Computed values

r2SCAN+U predicts that the Ca3O20V17 (001) surface (C2/m) (on: cation) has an O adsorption energy at a metal or metalloid cation site of -1.19 eV.